Simulation summary

When ScIn2VO6 in R3 (at 300 K) is calculated with r2SCAN+U, the cubic force at classical thermal amplitudes (% of harmonic) is 16, the percent of heat-carrying phonon scattering due to four-phonon processes is 3 and the percent of lattice heat conduction due to interband phonon tunneling is 8. When inverse spinel nickel aluminate in P4122, #91 is calculated with r2SCAN+U and HSE06, the second-order elastic constant C11 is 409 GPa, the second-order elastic constant C12 is 115 GPa, the second-order elastic constant C13 is 167 GPa, the second-order elastic constant C33 is 338 GPa, the second-order elastic constant C44 is 145 GPa and the second-order elastic constant C66 is 93.6 GPa. We ran hybrid DFT (HSE06) on NiCaSi3 in Cmmm, #65 and found that its calculated band gap is 0.0 eV. We ran hybrid DFT (HSE06) on SnPb7S6Se2 in P2/m, #10 and found that its mean atomic volume is 27 Å³/atom. We ran isotropic Eliashberg theory in r2SCAN on Ta3TmB8 in P6/mmm, #191 and found that its isotropic Migdal–Eliashberg critical temperature is 0.9 K. We ran PET-OMat-S (machine-learned potential) on MoTa3O6 in R3, #146 (remark: without LO-TO splitting) and found that its highest-frequency Γ mode without LO–TO splitting is 590 cm-1. We ran hybrid DFT (HSE06) on an oxygen–silicon divacancy (V_{O}–V_{Si}) in zircon-type hafnium silicate (remark: the host may rearrange around v_O–v_Si(+1); v_O–v_Si can rearrange into a lower defect) and found that its defect magnetic moment μ in the q = +1 state is 1 μ_B. When PuK2S3 in C2/m, #12 is calculated with r2SCAN+rVV10 shifted to the HSE06 gap, the 589 nm index of refraction with vibration direction nearly normal to (001) is 2.24, the refractive index along the b axis at 589 nm is 2.85 and the real part of the refractive index at 589 nm with the electric field 10° off the a axis is 2.81. We ran DFT (r2SCAN) on Sm3Co3Ga in Cmcm and found that its second-order elastic constant C11 is 130 GPa, its second-order elastic constant C12 is 56.5 GPa, its second-order elastic constant C13 is 55.8 GPa, its second-order elastic constant C22 is 88.5 GPa, its second-order elastic constant C23 is 61.3 GPa and its second-order elastic constant C33 is 103 GPa. When chalcopyrite Ga0.5Al0.5As is calculated with r2SCAN+rVV10, the shear modulus G is 46 GPa and the elastic modulus is 115 GPa. We ran DFT (r2SCAN) on platinum (Pt) in I4/mmm, #139 and found that its L* (CIELAB colour) is 91, its CIELAB a* is 1, its b* value is 4 and its CIE 1976 a,b chroma is 4. We ran DFT (r2SCAN) on Sr2Pt4As2P in I-4m2 and found that its resistivity × MFP, worst axis is 66.4 ×10⁻¹⁶ Ω m². We ran DFT (r2SCAN) on FeCaBaN2 in C2/m, #12 (absolute temperature 600 K) and found that its median mean free path of heat carriers is 28 nm, its median speed of heat-carrying phonons is 2.3 km s⁻¹ and its median lifetime of heat-carrying phonons is 10 ps. When CaMgZn4 in F-43m is calculated with DFT (r2SCAN), the main component V_zz of the EFG tensor at Ca is 0.00 ×10²¹ V/m², the main component V_zz of the EFG tensor at Mg is 0.00 ×10²¹ V/m², the main component V_zz of the EFG tensor at Zn is -0.66 ×10²¹ V/m², the zinc electric field gradient (EFG) asymmetry parameter is 0.00, the magnitude of the Zn quadrupole coupling constant is 1.96 MHz and the highest pure quadrupole resonance frequency of zinc is 0.588 MHz. When TiCoNiZn in F-43m is calculated with hybrid DFT (HSE06), the ΔH_f is -0.2 eV atom⁻¹. We ran DFT (r2SCAN) on Ti4ScN5(010) surface in Immm, #71 (remark: on (010), O next to Sc, H to N) and found that its r2SCAN dissociative adsorption energy of H2O (adjacent fragments) is -0.81 eV. When Al2GaTe3 in C2/m, #12 is calculated with r2SCAN+rVV10, the electron effective mass in a direction tilted 15 degrees from the perpendicular to the ab plane is 0.26 m_e, the electron effective mass along a direction 15° from [100] is 0.49 m_e and the electron effective mass along the b axis is 0.80 m_e. We ran DFT (r2SCAN) on TaSc2N2(210) surface in P4/nmm, #129 and found that its surface energy per unit area is 1.9 J/m2. When C6H6CuN5 in Pmmn, #59 is calculated with r2SCAN+rVV10, the conduction-band effective mass is 2.70 m_e. When K2LaSmS4 in P2/m is calculated with hybrid DFT (HSE06) (remark: 4f levels left out), the calculated smallest valence-to-conduction band separation at the same k-point is 3.30 eV. When PtLaSr2Ba in P4/mmm, #123 is calculated with DFT (r2SCAN), the resistivity × MFP, worst axis is 39.7 ×10⁻¹⁶ Ω m². When Pb6S3SeTe2 in C2/m, #12 is calculated with hybrid DFT (HSE06), the calculated direct band gap is 0.936 eV. We ran DFT (r2SCAN) on Nb5Sn2Ge in I4/mcm and found that its ε_2^inter(0.5 eV) is 63, its ε_2^inter(0.75 eV) is 53, its ε_2^inter(1 eV) is 39, its ε_2^inter(1.25 eV) is 32, its ε_2^inter(1.5 eV) is 27 and its ε_2^inter(2 eV) is 22. We ran BEEF-vdW on V2TiCN2 in P3m1, #156 (using the TiW2CN2 cell parameters) and found that its total magnetic moment per atom is 0.2 μB/atom.